Compound  Symmetry  System  Theory  Remark  Result
ZnMoF<sub>5</sub>  C2/c  -  r²SCAN+U  -  energy above hull 64 meV/atom; density 4.44 g/cm³
La<sub>2</sub>IrSn<sub>2</sub>  C2/m  -  DFT (r2SCAN)  -  interband ε2 (3 eV) 12; interband ε2 (5 eV) 8.8
TiV2Mo5  I4/mmm  -  DFT (r2SCAN)  -  field gradient Vzz (Ti) 0.23 ×10²¹ V/m²; field gradient's asymmetry (Ti) 0.00; quadrupole coupling size (Ti) 1.35 MHz; highest NQR line (Ti) 0.288 MHz; field gradient Vzz (V) -0.12 ×10²¹ V/m²; field gradient's asymmetry (V) 0.85
a-SiYAlO<sub>x</sub> (Si:Y:Al = 65:24:11)  -  -  r²SCAN+rVV10  a learned potential made the glass; this method failed its lab check; its conductivities tend to be low  Allen-Feldman thermal conductivity at 300 K 0.803 W/(m K); thermal diffusivity at 300 K 0.411 mm²/s
Ba<sub>2</sub>ZnS<sub>3</sub>(101) slab  Pnma  Ba-terminated, with 2 S and BaS beneath, from the bulk band edges  hybrid DFT (HSE06)  -  surface ionization energy 3.88 eV
TiNb<sub>2</sub>Ru<sub>5</sub>Al<sub>2</sub>  P4/mmm  -  DFT (LDA)  -  volume 14.1 Å³ per atom
Rb<sub>2</sub>BaV<sub>3</sub>F<sub>12</sub>  C2/m  -  r²SCAN+U  -  net magnetic moment 0.39 μB per atom
V<sub>3</sub>Mo<sub>3</sub>Sn<sub>2</sub>  R32  -  DFT (r2SCAN)  -  bulk modulus 205 GPa
SrCaPb2TeS3  Pm  -  DFT (r2SCAN)  -  volume 28.7 Å³ per atom
InAl<sub>3</sub>GaP<sub>3</sub>As<sub>2</sub>  Cm  -  DFT-PBEsol  -  volume 22.3 Å³ per atom
Hf<sub>4</sub>Cu<sub>2</sub>AsP  Pm  -  DFT (r2SCAN)  -  electrons per atom (filled shells, As 4p) 3.8; band centre from the Fermi level (filled shells, As 4p) -4.51 eV; electrons per atom (filled shells, P 3p) 3.8; band centre from the Fermi level (filled shells, P 3p) -4.65 eV
Mg<sub>4</sub>IrCu  I422  -  DFT (r2SCAN)  -  plasma frequency 2.63 eV; rms Fermi velocity 5.11 ×10⁵ m/s; resistivity times mean free path 39.0 ×10⁻¹⁶ Ω m²; lowest plasma frequency 2.61 eV; highest plasma frequency 2.67 eV; resistivity times mean free path along best axis 37.8 ×10⁻¹⁶ Ω m²
Ca<sub>2</sub>MgPd<sub>3</sub>Sn<sub>4</sub>  P-4m2  -  DFT (r2SCAN)  -  bulk modulus 73 GPa
BaTa4C6  P4/mmm  on the lattice of BaTa4O6  SevenNet-0 (machine-learned potential)  -  bulk modulus 295 GPa
CaNi<sub>2</sub>Ga  P6<sub>3</sub>/mmc  -  DFT-PBEsol  -  formation energy -0.38 eV per atom
C<sub>14</sub>H<sub>15</sub>IO<sub>4</sub>S  P-1  -  r²SCAN+rVV10  -  electrons per atom (filled shells, C 2p) 2.8; band centre from the valence band top (filled shells, C 2p) -4.99 eV; electrons per atom (filled shells, H 1s) 0.7; band centre from the valence band top (filled shells, H 1s) -5.28 eV; electrons per atom (filled shells, O 2p) 4.4; band centre from the valence band top (filled shells, O 2p) -4.07 eV